DFT results

| Compound | Space group | Case | Method | Remark | Result | experiment |
|---|---|---|---|---|---|---|
| CaZnSi | P63/mmc | - | r2SCAN | - | heat of formation -0.53 eV atom⁻¹ | - |
| Fm-3m Ag(110) on P-1 Ca2V2O7(001) | - | - | r2SCAN+rVV10 | - | closest atomic contact across the interface 2.32 Å; interface dipole Δ 0.290 eV | - |
| InGaB2N4 | I-42m | +0.8% uniaxial strain along [001] | r2SCAN | - | cell volume per atom 9.3 A^3/atom | - |
| BaLu2O3 | P-3m1 | - | HSE06 | - | density of electronic states g(E) within roughly 0.2 eV on either side of the Fermi level 0.168 states/eV per atom | - |
| Mg3Ga2Br8 | C2/m | - | r2SCAN+rVV10 | - | electron mass 22° off the [101] direction 0.41 m_e; electron effective mass along [010] 0.67 m_e; electron mass 21° off the [10−1] direction 1.2 m_e | - |
| Ta6CN2 | P-31m | - | r2SCAN | - | interband contribution to ε_2 at 0.5 eV 22; interband contribution to ε_2 at 0.75 eV 20; interband contribution to ε_2 at 1 eV 26; interband contribution to ε_2 at 1.25 eV 28; interband contribution to ε_2 at 1.5 eV 28; interband contribution to ε_2 at 2 eV 23 | - |
| Ba4FeNbO8 | P21/c | - | r2SCAN+U shifted to the HSE06 gap | - | n(0) 1.99; electronic part of the relative permittivity (ε_el) 3.96; RI at 589 nm 2.04; long-wavelength birefringence 0.026; 589 nm birefringence 0.029; V_d 29 | - |
| ordered LaBr2.5Cl0.5 | Pm | - | r2SCAN+SOC | - | depth of the split-off band below the valence-band maximum 0.55 eV; valence-band spin splitting 0.00 meV; valence-band spin-splitting coefficient α 0.06 eV Å; SOC-induced conduction-band spin splitting 7 meV | - |
| strontium dibromide | Pa-3 | - | r2SCAN+rVV10 | - | computed E_gap 4.96 eV | - |
| ZrNb3Mn6Fe2 | P3m1 | double counting: fixed, bands: r2scan, kelvin: 600 | r2SCAN+DMFT at 600 K with a fixed double counting | - | magnetic-ion contribution to the states at the poorer edge of the DMFT gap (0 if there is no gap or a wide band sets it) 0.00 % | - |
| BaPdAs2 | Cmcm | conduction electrons | r2SCAN+SOC | The undoped crystal's own electrons and holes change the coefficient by 10 μV/K or more up to 10²¹ per cm³ at 300 K, up to 10²¹ at 600 K and up to 10²¹ at 900 K, and the second set's often at heavier doping and lower temperature too. Those values, of which some even have their sign reversed, hang on the overlap, and on giving electrons and holes the same relaxation time. r2SCAN can close a real gap | 300 K Seebeck coefficient when doped to 1e+21 carriers per cubic centimeter -1 μV/K | - |
| WRh9Ga2 | P4/mmm | - | r2SCAN | - | interband contribution to ε_2 at 3 eV 23; interband contribution to ε_2 at 5 eV 7.1 | - |
| YB2C4 | P3121 | - | r2SCAN | - | theoretical density 3.43 g/cc; E_coh per atom 7.02 eV atom⁻¹; total density of states (TDOS) at E_F 0.174 per eV per atom | - |
| Rb3Y3PuTe8 | R-3m | - | r2SCAN+rVV10 | - | electron occupation of the 4p subshell per rubidium atom 6.0; mean energy of the filled rubidium 4p states measured from the valence band edge -11.04 eV; electron occupation of the 4d subshell per yttrium atom 1.8; electron occupation of the 6d subshell per plutonium atom 2.4; electron occupation of the 5f subshell per plutonium atom 5.2; mean energy of the filled plutonium 5f states measured from the valence band edge -1.27 eV | - |
| CuAg3Si2Se6 | P1 | P = 1.5 GPa | PBEsol | - | computed minimum vertical band gap 0.674 eV | - |
| DyPtSb | F-43m | Dy vacancy | r2SCAN with HSE06 band edges | 4f levels left out | E(−1/0) - E_VBM 0.01 eV; E_CBM - E(−1/0) 0.76 eV; E(−2/−1) - E_VBM 0.05 eV; E_CBM - E(−2/−1) 0.73 eV; E(−3/−2) - E_VBM 0.10 eV; E_CBM - E(−3/−2) 0.67 eV | - |
| SrBi6V4O20 | P-1 | - | r2SCAN | - | ⟨V_Bader⟩(Sr) 16.5 Å3; ⟨V_Bader⟩(Bi) 18.8 Å3; ⟨V_Bader⟩(V) 7.5 Å3; ⟨V_Bader⟩(O) 15.1 Å3 | - |
| V2IrAl | F-43m | - | r2SCAN | - | cell volume per atom 13.8 A^3/atom | - |
| Ca2PtZn | Amm2 | - | r2SCAN | - | density of electronic states at ε_F 0.51 per eV per atom | - |
| CuScSe2 | P4/mmm | - | PBEsol | - | theoretical density 5.918 g/cc; average nearest-neighbour interatomic distance 2.647 Å; unit-cell parameter a 3.758 Å; unit-cell edge length c 5.294 Å; mean distance d_avg of the 6 nearest atoms from the Cu site 2.654 Å | CuScSe2 (trigonal, P-3): density 5.39 g/cm³ (X-ray) |
| Tl3CeBi2Se6 | C2/m | - | r2SCAN+rVV10 | - | splitting between the top valence band and the next same-spin band 0.76 eV; magnitude of the VBM offset between spin channels 0.72 eV | - |
| ZrCoPtIn | F-43m | - | r2SCAN | - | ⟨q_Bader⟩(Zr) 1.65 e; ⟨q_Bader⟩(Co) -0.29 e; ⟨q_Bader⟩(Pt) -1.70 e; ⟨q_Bader⟩(In) 0.34 e | - |
| CaMgAu6 | Pmm2 | - | r2SCAN | - | main component V_zz of the EFG tensor at Ca 0.74 ×10²¹ V/m²; EFG asymmetry (Ca) 0.56; absolute value of eQV_zz/h at the calcium nucleus 0.728 MHz; highest nuclear quadrupole resonance frequency of calcium 0.151 MHz; main component V_zz of the EFG tensor at Mg 0.11 ×10²¹ V/m²; EFG asymmetry (Mg) 0.58 | - |
| CsHoSnCl6 | P312 | - | r2SCAN+rVV10 | - | energy separation between the two highest valence bands 1.54 eV | - |
| Sn2(SO4)F2·H2O | P21/c | - | r2SCAN+rVV10 | - | ratio of bulk modulus to shear modulus 1.65; longitudinal sound velocity 3.36 km s⁻¹; sound velocity v_T (shear mode) 1.95 km s⁻¹; mean acoustic wave velocity 2.16 km s⁻¹; Debye temperature θ_D 274 K; minimum lattice thermal conductivity 0.73 W m⁻¹ K⁻¹ | - |
| RbCa2Cl5 | Immm | - | r2SCAN+rVV10 shifted to the HSE06 gap | - | n(0) 1.69; electronic part of the relative permittivity (ε_el) 2.87; RI at 589 nm 1.71; long-wavelength birefringence 0.017; 589 nm birefringence 0.019; V_d 48 | - |
| ordered Cd0.25Hg0.25Zn0.5Se0.75Te0.25 | P1 | - | LDA | doubtful: the gap is so narrow that the bands may be inverted | m_h* (harmonic average over directions) 0.077 m_e | - |
| fcc elemental gallium | - | nonmagnetic calculation | r2SCAN | - | theoretical density 6.47 g/cc; E_coh per atom 2.70 eV atom⁻¹; total density of states (TDOS) at E_F 0.40 per eV per atom | Ga (Cmce): cohesive energy 2.81 eV per atom (0 K); Ga (orthorhombic, Cmce): density 5.907 g/cm³ (293 K) |
| Y2Mn2B2C | C2/m | - | r2SCAN | - | main component V_zz of the EFG tensor at Y 2.80 ×10²¹ V/m²; EFG asymmetry (Y) 0.98; main component V_zz of the EFG tensor at Mn 2.03 ×10²¹ V/m²; EFG asymmetry (Mn) 0.37; absolute value of eQV_zz/h at the manganese nucleus 16.2 MHz; highest nuclear quadrupole resonance frequency of manganese 4.73 MHz | - |
| FeSnSbO6 | P42nm | - | HSE06 | - | electronic part of the relative permittivity (ε_el) 4.35; index of refraction (n) 2.09; birefringence Δn 0.117; reflectance R (hν < E_g) 0.124; optical polarizability 13.0 Å³ per formula unit | - |
| Rb2Mg2TeO6 | C2/m | - | r2SCAN | - | ⟨V_Bader⟩(Rb) 22.8 Å3; ⟨V_Bader⟩(Mg) 4.8 Å3; ⟨V_Bader⟩(Te) 8.7 Å3; ⟨V_Bader⟩(O) 15.8 Å3 | - |
| AgCl2 | C2/m | - | r2SCAN+rVV10 | - | heat of formation -0.57 eV atom⁻¹ | - |